DFT results

Calculations on GaSb2Te4 (#166) with r2SCAN+rVV10 yield an enthalpy of formation of -0.14 eV atom⁻¹. Calculations on RbAg3Br4 (#121) with r2SCAN+rVV10 yield a Rb-site V_zz of 0.09 ×10²¹ V/m², an asymmetry parameter of the electric field gradient at Rb of 0.00, an absolute value of the nuclear quadrupole coupling constant of rubidium of 0.292 MHz, a highest NQR transition frequency for Rb of 0.146 MHz, a Br-site V_zz of -17.1 ×10²¹ V/m² and an asymmetry parameter of the electric field gradient at Br of 0.86. Calculations on Ba3Mg2Al7 (R-3m) with r²SCAN (remark: metallic, and in good metals electrons carry most of the heat) yield a Pugh's ductility index (B/G) of 1.27, a v_l of 5.06 km s⁻¹, a sound velocity v_T (shear mode) of 3.14 km s⁻¹, a Debye-averaged speed of sound of 3.46 km s⁻¹, a Debye temperature of 353 K and a minimum lattice thermal conductivity κ_min of 0.74 W/mK. With r2SCAN+DMFT at 600 K with a fixed double counting, we obtain for Zr8MnRu3O2 (#166) (double counting: fixed, bands: r2scan, kelvin: 600) a proportion of states on the magnetic ions at the poorer edge of the DMFT band gap, defined as 0 if the gap is absent or set by a broad band of 0.00 %. With r²SCAN, we obtain for Hf3Zr3MnTe2 (#189) a volume per atom of 21.2 Å^3/atom. Calculations on the (111) surface of Cs4Zn3F10 (Cmce) (ending in CsF2 over CsF) with r²SCAN yield an occupied surface-state level above the bulk VBM of 0.12 eV, an energy separation of unfilled surface states below the conduction-band bottom of 0.19 eV and an isotropic surface stress f (tensile positive) of 0.3 N/m. With r2SCAN+U, we obtain for Mg4Mo2O9 (#15) a shear modulus of 72 GPa and a Young's modulus of 188 GPa. With r²SCAN, we obtain for a VPt3 contact to AlGaN2(000-1) an areal energy density of the interface of 1.47 J/m^2. Calculations on a MgB2 contact to InAlP2(001) with r2SCAN with HSE06 band edges (remark: this method failed its lab check) yield an n-type Schottky barrier height of 0.48 eV and a p-type Schottky barrier height of 1.75 eV. Calculations on neutral V_O in SrBi2Ta2O9 (#41) (site 8b at 0.25 0.25 0.8, O-rich) with r²SCAN (remark: Another defect let the crystal relax to a form that is 5 meV per atom lower, so the crystal is unstable at 0 K) yield a formation energy of the unrelaxed defect of 4.14 eV and a change in total magnetization of 0.0 μB. With r²SCAN, we obtain for HfIr3Ga2 (#123) an absolute value of the nuclear quadrupole coupling constant of gallium of 4.42 MHz and a highest NQR transition frequency for Ga of 2.21 MHz. With r²SCAN, we obtain for neutral V_Sn in Heusler ScNi2Sn (Sn-rich) (remark: ends as Ni on Sn's site beside a vacancy of Ni) a formation energy of the unrelaxed defect of 3.57 eV and a change in total magnetization of 0.0 μB. Calculations on MgGeP2(001)/CdGeAs2(100) with r2SCAN+rVV10 yield a separation work of 2.20 J/m^2, a min. cross-interface atomic distance of 2.32 angstrom and an interface dipole energy of 0.55 eV. Calculations on C5H17N2NaO11P2 (P-1) with r2SCAN+rVV10 yield an electron density-of-states effective mass of 6.1 m_e, a conduction-band effective DOS at 300 K of 3.8e+20 cm⁻³, a ΔE to next CB of 0.16 eV, a m_h of 11 m_e, a hole density-of-states effective mass of 12 m_e and a valence band effective density of states N_v at 300 K of 1.1e+21 cm⁻³. With r²SCAN, we obtain for CuMnCrSe4 (#74) an enthalpy of formation of -0.69 eV atom⁻¹. Calculations on WGe2 (Pnma) with r²SCAN yield a first-neighbor distance r(Ge–Ge) of 2.53 angstrom and a W–Ge nearest-neighbor distance of 2.58 angstrom. With r2SCAN+rVV10, we obtain for non-crystalline Si0.52La0.35Al0.13O1.76 (remark: a learned potential made the glass; this method failed its lab check; its conductivities tend to be low) a harmonic Allen-Feldman heat conductivity at 300 K of 0.661 W/mK and a thermal diffusivity D at T = 300 K of 0.329 mm²/s. Calculations on ordered Ba0.75Sr0.25CoO3 (#6) with r2SCAN+U shifted to the HSE06 gap yield a lowest photon energy with direct absorption coefficient α_dir ≥ 1 μm⁻¹ of 3.03 eV, a calculated absorption onset relative to the band gap of 0.21 eV, a lowest photon energy with direct absorption coefficient α_dir ≥ 10 μm⁻¹ of 3.21 eV, an α at 589 nm (direct transitions only) of 0.00 per μm and an ideal solar cell efficiency for a 0.5 μm thick absorber with direct absorption only of 4.1 %. Calculations on Cs2NaLuF6 (Fm-3m) with SevenNet-0+D3(BJ) (machine-learned potential) yield an enthalpy of formation of -3.42 eV atom⁻¹. With PET-OMAD-S (machine-learned potential), we obtain for RuCuZn2 (#225) a volume per atom of 12.7 Å^3/atom. With r²SCAN, we obtain for tetragonal PrVO4 (#141) (at 600 K) a phononic part of the thermal conductivity for heat flow along the crystallographic a axis of 4.1 W/mK, a b-axis lattice thermal conductivity of 4.1 W/mK and a lattice thermal conductivity along [001] of 5.5 W/mK. Calculations on Mg2Pd8In (#12) with r²SCAN yield a Mg-site V_zz of -0.34 ×10²¹ V/m², an asymmetry parameter of the electric field gradient at Mg of 0.28, an absolute value of the nuclear quadrupole coupling constant of magnesium of 1.65 MHz, a highest NQR transition frequency for Mg of 0.487 MHz, an In-site V_zz of -3.26 ×10²¹ V/m² and an asymmetry parameter of the electric field gradient at In of 0.97. Calculations on ZnSeO4·H2O (C2/c) with r²SCAN yield a highest polar LO phonon frequency of 3360 cm⁻¹. Calculations on Ca3YAs3 (#198) (at 600 K) with r²SCAN yield a 100 × F_cubic/F_harmonic at classical thermal displacements of 23, a 100 × τ_4ph⁻¹/τ_total⁻¹ for heat-carrying modes of 14 and a wave-like tunneling share of κ_L in percent of 31.